{"formula": "Ni₇Ge", "sg": "Fm3̄m, #225", "xc": "PBEsol+DMFT", "coefficient of the T-linear term in the electronic heat capacity [mJ/(mol K²)]": 79.344}
{"formula": "SnRb₂O₂", "sg": "P2₁2₁2₁, #19", "xc": "r²SCAN", "Cv (T = 50 K) [J/(mol K)]": 50.0, "Cv (T = 100 K) [J/(mol K)]": 78.0, "Cv (T = 200 K) [J/(mol K)]": 102.0, "Cv (T = 298 K) [J/(mol K)]": 112.0, "Cv (T = 600 K) [J/(mol K)]": 121.0, "Cv (T = 1000 K) [J/(mol K)]": 123.5}
{"formula": "AuRh₄Sc₅", "sg": "P4/mmm, #123", "xc": "r²SCAN", "energy above hull (E_hull) [meV/atom]": 11, "cohesive energy E_c [eV/atom]": 5.55, "DOS(E_F) [per eV per atom]": 0.35, "Sommerfeld constant without mass enhancement [mJ/(mol K²)]": 8.2, "density ρ [g cm⁻³]": 8.08, "DFT+SOC formation energy [eV/atom]": -1.026}
{"formula": "Al₈Co₄Y", "sg": "I4/mmm, #139", "xc": "r²SCAN", "energy above hull (E_hull) [meV/atom]": 47, "cohesive energy E_c [eV/atom]": 4.45, "DOS(E_F) [per eV per atom]": 0.37, "Sommerfeld constant without mass enhancement [mJ/(mol K²)]": 11.2, "density ρ [g cm⁻³]": 4.90}
{"formula": "Mo₅Nb", "sg": "C2/m, #12", "xc": "r²SCAN", "energy above hull (E_hull) [meV/atom]": 2, "cohesive energy E_c [eV/atom]": 5.82, "DOS(E_F) [per eV per atom]": 0.50, "Sommerfeld constant without mass enhancement [mJ/(mol K²)]": 7.08, "density ρ [g cm⁻³]": 9.92}
{"formula": "Be2B2O5", "sg": "P21", "xc": "r²SCAN, harmonic, at constant volume", "harmonic vibrational heat capacity at 298 K calculated with r2SCAN [J/(mol K)]": 104.4}
{"formula": "NiScBC", "sg": "P4/nmm, #129", "xc": "r²SCAN, harmonic, at constant volume", "harmonic vibrational heat capacity at 298 K calculated with r2SCAN [J/(mol K)]": 73.2}
{"formula": "BiAlS2", "sg": "C2/c", "xc": "r²SCAN", "Cv (T = 50 K) [J/(mol K)]": 26.8, "Cv (T = 100 K) [J/(mol K)]": 51.2, "Cv (T = 200 K) [J/(mol K)]": 79.6, "Cv (T = 298 K) [J/(mol K)]": 89.6, "Cv (T = 600 K) [J/(mol K)]": 97.2, "Cv (T = 1000 K) [J/(mol K)]": 98.8}
{"formula": "Sc2SbAs", "sg": "P4/mmm", "xc": "PET-OMAD-S (machine-learned potential)", "remark": "doubtful: differences from other cells or methods may come from unequal k-meshes, smearings or other settings", "orientation-averaged linear thermal expansion coefficient α_L(300 K) [10⁻⁶/K]": 14.82, "Grüneisen parameter at 300 K": 1.913, "isobaric heat capacity at 300 K [J/(mol K)]": 96.56, "entropy (298.15 K) [J/(mol K)]": 132.92}
{"formula": "YCN₂F", "sg": "Cmcm, #63", "xc": "r²SCAN", "Cv (T = 50 K) [J/(mol K)]": 10.5, "Cv (T = 100 K) [J/(mol K)]": 36.0, "Cv (T = 200 K) [J/(mol K)]": 71.0, "Cv (T = 298 K) [J/(mol K)]": 87.5, "Cv (T = 600 K) [J/(mol K)]": 106.5, "Cv (T = 1000 K) [J/(mol K)]": 116.0}
{"formula": "L12 Ga₃Ho", "experiment": "Ga3Ho (δ, β-PuAl3 type, P63/mmc): density 8.26 g/cm³ (X-ray diffraction)", "xc": "r²SCAN", "energy above hull (E_hull) [meV/atom]": 24, "DOS(E_F) [per eV per atom]": 0.42, "Sommerfeld constant without mass enhancement [mJ/(mol K²)]": 3.92, "density ρ [g cm⁻³]": 8.29}
{"formula": "BaS₈", "sg": "P2/c, #13", "xc": "r²SCAN, harmonic, at constant volume", "harmonic vibrational heat capacity at 298 K calculated with r2SCAN [J/(mol K)]": 199.8}
{"formula": "AuV₄C₂S", "sg": "P6̄m2, #187", "xc": "PBEsol+DMFT", "coefficient of the T-linear term in the electronic heat capacity [mJ/(mol K²)]": 16.880}
{"formula": "Cd₃MgO₄", "sg": "P4̄3m, #215", "xc": "r²SCAN", "phonon contribution to the entropy (T = 50 K) [J/(mol K)]": 27.2, "phonon contribution to the entropy (T = 100 K) [J/(mol K)]": 70.4, "phonon contribution to the entropy (T = 200 K) [J/(mol K)]": 144.0, "phonon contribution to the entropy (T = 298 K) [J/(mol K)]": 204.0, "phonon contribution to the entropy (T = 600 K) [J/(mol K)]": 328.8, "phonon contribution to the entropy (T = 1000 K) [J/(mol K)]": 427.2}
{"formula": "MnNi9Sn2", "sg": "P4/mmm", "xc": "r²SCAN", "energy above hull (E_hull) [meV/atom]": 22, "cohesive energy E_c [eV/atom]": 4.44, "DOS(E_F) [per eV per atom]": 0.64, "Sommerfeld constant without mass enhancement [mJ/(mol K²)]": 18.1, "density ρ [g cm⁻³]": 9.36, "DFT+SOC formation energy [eV/atom]": -0.135}
{"formula": "La2EuS4", "sg": "I-42d", "xc": "r²SCAN", "Cv (T = 50 K) [J/(mol K)]": 51.8, "Cv (T = 100 K) [J/(mol K)]": 111.3, "Cv (T = 200 K) [J/(mol K)]": 153.3, "Cv (T = 298 K) [J/(mol K)]": 164.5, "Cv (T = 600 K) [J/(mol K)]": 172.2, "Cv (T = 1000 K) [J/(mol K)]": 173.6}
{"formula": "SrMg2Ag4Al", "sg": "R-3m", "xc": "r²SCAN", "energy above hull (E_hull) [meV/atom]": 99, "cohesive energy E_c [eV/atom]": 2.69, "DOS(E_F) [per eV per atom]": 0.41, "Sommerfeld constant without mass enhancement [mJ/(mol K²)]": 7.76, "density ρ [g cm⁻³]": 5.73}
{"formula": "PtPdLa₂", "sg": "Amm2, #38", "xc": "r²SCAN", "energy above hull (E_hull) [meV/atom]": 0.0, "cohesive energy E_c [eV/atom]": 5.48, "DOS(E_F) [per eV per atom]": 0.73, "Sommerfeld constant without mass enhancement [mJ/(mol K²)]": 6.88, "density ρ [g cm⁻³]": 9.46, "DFT+SOC formation energy [eV/atom]": -1.048}
{"formula": "melt-quenched amorphous Si₀.₉₃Al₀.₀₇O₀.₀₉N₁.₂₅", "xc": "r²SCAN+rVV10", "remark": "a learned potential made the glass", "vibrational entropy at 300 K [k_B per atom]": 1.202, "zero point energy E_ZP [meV/atom]": 111}
{"formula": "Co₃RuY₂", "sg": "R3̄m, #166", "xc": "PBEsol+DMFT", "coefficient of the T-linear term in the electronic heat capacity [mJ/(mol K²)]": 29.862}
{"formula": "Zn₃Au₂Ir", "sg": "Cmmm, #65", "xc": "r²SCAN", "energy above hull (E_hull) [meV/atom]": 12, "cohesive energy E_c [eV/atom]": 3.30, "DOS(E_F) [per eV per atom]": 0.24, "Sommerfeld constant without mass enhancement [mJ/(mol K²)]": 3.42, "density ρ [g cm⁻³]": 14.51, "DFT+SOC formation energy [eV/atom]": -0.233}
{"formula": "ScAuBa₂O₄", "sg": "P4/mmm, #123", "xc": "r²SCAN, harmonic, at constant volume", "harmonic vibrational heat capacity at 298 K calculated with r2SCAN [J/(mol K)]": 170.4}
{"formula": "BiGaNi₂Ti₂", "sg": "I4̄2d, #122", "xc": "r²SCAN", "phonon contribution to the entropy (T = 50 K) [J/(mol K)]": 12.6, "phonon contribution to the entropy (T = 100 K) [J/(mol K)]": 50.4, "phonon contribution to the entropy (T = 200 K) [J/(mol K)]": 124.8, "phonon contribution to the entropy (T = 298 K) [J/(mol K)]": 178.2, "phonon contribution to the entropy (T = 600 K) [J/(mol K)]": 278.4, "phonon contribution to the entropy (T = 1000 K) [J/(mol K)]": 354.0}
{"formula": "Mg₃YCs₂F₁₂", "sg": "R3̄m, #166", "xc": "r²SCAN", "energy above hull (E_hull) [meV/atom]": 51, "cohesive energy E_c [eV/atom]": 4.72, "DOS(E_F) [per eV per atom]": 0.51, "Sommerfeld constant without mass enhancement [mJ/(mol K²)]": 21.4, "density ρ [g cm⁻³]": 3.65}